When CsSbSe2 in C2/c is calculated with r2SCAN+rVV10 (remark: the crystal is unstable), the energy to release solid Se is 0.54 eV per Se atom.